## SrC18 [P-62m]
r2SCAN+rVV10 results
unscreened plasma energy of free electrons: 4.19 eV
least unscreened plasma energy over polarisations: 0.14 eV
lowest plasmon: 6.70 eV
plasmonic quality −ε1/ε2 at 633 nm: 0.38
sunlight absorbed by an opaque piece: 51 %
daylight through a 10 nm film: 78 %

## SrPd5Au7 [Imm2]
r2SCAN results
unscreened plasma energy of free electrons: 4.34 eV
least unscreened plasma energy over polarisations: 4.14 eV
plasmonic quality −ε1/ε2 at 633 nm: 0.35
sunlight absorbed by an opaque piece: 37 %
daylight through a 10 nm film: 32 %
width of hyperbolic range: 0.00 eV

## Sc3Pt2In3 [P-62m]
r2SCAN results
unscreened plasma energy of free electrons: 4.22 eV
least unscreened plasma energy over polarisations: 3.16 eV
lowest plasmon: 12.45 eV
plasmonic quality −ε1/ε2 at 633 nm: 0.31
sunlight absorbed by an opaque piece: 38 %
daylight through a 10 nm film: 25 %

## Y3CuZn2 [Cmmm]
r2SCAN results
unscreened plasma energy of free electrons: 4.03 eV
least unscreened plasma energy over polarisations: 3.88 eV
lowest plasmon: 12.40 eV
sunlight absorbed by an opaque piece: 46 %
daylight through a 10 nm film: 33 %
width of hyperbolic range: 0.00 eV

## La2ScMg5 [I4/mmm]
r2SCAN results
unscreened plasma energy of free electrons: 3.12 eV
least unscreened plasma energy over polarisations: 2.54 eV
lowest plasmon: 10.94 eV
plasmonic quality −ε1/ε2 at 633 nm: 0.37
sunlight absorbed by an opaque piece: 36 %
daylight through a 10 nm film: 24 %

## Sr2Ni4SnSb3 [P-4m2]
r2SCAN results
unscreened plasma energy of free electrons: 4.30 eV
least unscreened plasma energy over polarisations: 3.14 eV
lowest plasmon: 14.09 eV
plasmonic quality −ε1/ε2 at 633 nm: 0.33
sunlight absorbed by an opaque piece: 45 %
daylight through a 10 nm film: 48 %

## AgSn2GeAs4 [I-42m]
r2SCAN+rVV10 results
unscreened plasma energy of free electrons: 3.33 eV
least unscreened plasma energy over polarisations: 2.88 eV
lowest plasmon: 1.09 eV
width of clear window above plasmon: 0.00 eV
sunlight absorbed by an opaque piece: 61 %
daylight through a 10 nm film: 33 %

## CaNiCuSi [R3m]
r2SCAN results
unscreened plasma energy of free electrons: 5.35 eV
least unscreened plasma energy over polarisations: 1.93 eV
lowest plasmon: 13.58 eV
plasmonic quality −ε1/ε2 at 633 nm: 0.49
sunlight absorbed by an opaque piece: 39 %
daylight through a 10 nm film: 48 %

## HfZr2 [Pnma]
r2SCAN results
unscreened plasma energy of free electrons: 3.81 eV
least unscreened plasma energy over polarisations: 3.53 eV
lowest plasmon: 9.61 eV
plasmonic quality −ε1/ε2 at 633 nm: 0.02
sunlight absorbed by an opaque piece: 39 %
daylight through a 10 nm film: 16 %

## Ca4Pd3Zn [Pmm2]
r2SCAN results
unscreened plasma energy of free electrons: 3.73 eV
least unscreened plasma energy over polarisations: 3.13 eV
lowest plasmon: 6.89 eV
plasmonic quality −ε1/ε2 at 633 nm: 0.52
sunlight absorbed by an opaque piece: 39 %
daylight through a 10 nm film: 39 %

## K5Pb2S5 [C2/m]
r2SCAN+rVV10 results
unscreened plasma energy of free electrons: 0.90 eV
least unscreened plasma energy over polarisations: 0.23 eV
lowest plasmon: 0.65 eV
interband onset: 2.45 eV
width of clear window above plasmon: 1.79 eV
sunlight absorbed by an opaque piece: 77 %

## BaCu [R-3m]
r2SCAN+rVV10 results
unscreened plasma energy of free electrons: 2.91 eV
least unscreened plasma energy over polarisations: 2.71 eV
lowest plasmon: 5.79 eV
plasmonic quality −ε1/ε2 at 633 nm: 1.2
sunlight absorbed by an opaque piece: 41 %
daylight through a 10 nm film: 51 %

## CaAlC [R-3m]
r2SCAN+rVV10 results
unscreened plasma energy of free electrons: 2.31 eV
least unscreened plasma energy over polarisations: 0.99 eV
lowest plasmon: 15.49 eV
sunlight absorbed by an opaque piece: 66 %
daylight through a 10 nm film: 64 %
width of hyperbolic range: 0.24 eV

## La6RuGa2 [P-62m]
r2SCAN results
unscreened plasma energy of free electrons: 2.31 eV
lowest plasmon: 11.66 eV
sunlight absorbed by an opaque piece: 38 %
daylight through a 10 nm film: 18 %
width of hyperbolic range: 0.00 eV
mean interband ε2 from 800 to 2500 nm: 47

## Pd2RhS2 [Ibam]
r2SCAN results
unscreened plasma energy of free electrons: 3.29 eV
least unscreened plasma energy over polarisations: 3.16 eV
lowest plasmon: 20.22 eV
sunlight absorbed by an opaque piece: 44 %
daylight through a 10 nm film: 21 %
width of hyperbolic range: 0.00 eV

## Ti5Ga [P-62m]
r2SCAN results
unscreened plasma energy of free electrons: 2.59 eV
least unscreened plasma energy over polarisations: 2.43 eV
lowest plasmon: 16.82 eV
plasmonic quality −ε1/ε2 at 633 nm: 0.13
sunlight absorbed by an opaque piece: 40 %
daylight through a 10 nm film: 20 %

## La2Ag4Al5 [Fmmm]
r2SCAN results
unscreened plasma energy of free electrons: 3.19 eV
least unscreened plasma energy over polarisations: 2.61 eV
lowest plasmon: 12.24 eV
plasmonic quality −ε1/ε2 at 633 nm: 0.08
sunlight absorbed by an opaque piece: 41 %
daylight through a 10 nm film: 20 %

## Ti2MoSn [P4/mmm]
r2SCAN results
unscreened plasma energy of free electrons: 3.36 eV
least unscreened plasma energy over polarisations: 3.23 eV
lowest plasmon: 14.80 eV
sunlight absorbed by an opaque piece: 44 %
daylight through a 10 nm film: 16 %
width of hyperbolic range: 0.00 eV

## Ra2ScIrO6 [Fm-3m]
r2SCAN results
unscreened plasma energy of free electrons: 1.72 eV
lowest plasmon: 0.95 eV
width of clear window above plasmon: 0.79 eV
sunlight absorbed by an opaque piece: 78 %
daylight through a 10 nm film: 68 %
mean interband ε2 from 800 to 2500 nm: 0.45

## Ba2ZnGa3 [Fmmm]
r2SCAN results
unscreened plasma energy of free electrons: 3.06 eV
least unscreened plasma energy over polarisations: 1.37 eV
lowest plasmon: 10.04 eV
plasmonic quality −ε1/ε2 at 633 nm: 0.50
sunlight absorbed by an opaque piece: 48 %
daylight through a 10 nm film: 54 %

## Mn2Co4Zn3 [P-3m1]
r2SCAN results
unscreened plasma energy of free electrons: 5.46 eV
least unscreened plasma energy over polarisations: 5.26 eV
lowest plasmon: 14.89 eV
sunlight absorbed by an opaque piece: 40 %
daylight through a 10 nm film: 27 %
width of hyperbolic range: 0.00 eV

## CaZnGa [P-6m2]
r2SCAN results
unscreened plasma energy of free electrons: 5.61 eV
least unscreened plasma energy over polarisations: 4.28 eV
lowest plasmon: 5.11 eV
plasmonic quality −ε1/ε2 at 633 nm: 0.43
sunlight absorbed by an opaque piece: 35 %

## HfTiGe [P-62m]
r2SCAN results
unscreened plasma energy of free electrons: 2.74 eV
least unscreened plasma energy over polarisations: 1.82 eV
lowest plasmon: 18.40 eV
plasmonic quality −ε1/ε2 at 633 nm: 0.06
sunlight absorbed by an opaque piece: 46 %
daylight through a 10 nm film: 30 %

## Ca2IrGa6 [C2/m]
r2SCAN results
unscreened plasma energy of free electrons: 3.62 eV
least unscreened plasma energy over polarisations: 3.29 eV
lowest plasmon: 14.14 eV
plasmonic quality −ε1/ε2 at 633 nm: 0.10
sunlight absorbed by an opaque piece: 40 %
daylight through a 10 nm film: 18 %